DFT results

HISS predicts that Ca2YO3 in P-3m1 has a unit cell volume (Z = 1) of 81.62 Å³ and a volume per atom of 13.60 Å³.
r2SCAN meta-GGA predicts that LaPtGe in I4_1md has a unit cell volume (12 atoms) of 276.5 Å³.